Calculated properties

Compound & Space group & System & Functional & Remark & Result \\
\hline
CaPtAl9 & P6_3/mmc & - & r²SCAN & - & interband imaginary permittivity ε″ at 3 eV 20; interband imaginary permittivity ε″ at 5 eV 4.0 \\
ZnCN2 & R-3m & - & HSE06+BSE & - & binding energy of the first direct exciton 0.451 eV; refractive index at 589 nm including excitonic effects 2.225 \\
strontium trisulfide & P-42_1m & - & r²SCAN & - & energy separation between the two highest valence bands 0.00 eV \\
PtSe & P4_2/mmc & V_Se^{0}, selenium chemical potential at its upper limit & r²SCAN & ends as Pt on Se's site beside a vacancy of Pt & formation enthalpy 3.75 eV \\
Cu2ZnSnSe3S & Cm & - & r²SCAN & - & C46 0.1 GPa \\
caesium sulfamate(100) slab & P2_1/c & H-terminated, with O beneath, from the bulk band edges & HSE & - & surface electron affinity 0.01 eV \\
CaLa2Cu2Al7 & R-3m & - & r²SCAN & - & occupation n_3p per Al atom 2.3; aluminum 3p band centre (filled states only, Fermi level at zero) -2.92 eV \\
NaLiP2O6 & C2/c & - & r²SCAN & - & avg. Bader charge (Na) 0.89 e; avg. Bader charge (Li) 0.91 e; avg. Bader charge (P) 3.87 e; avg. Bader charge (O) -1.59 e \\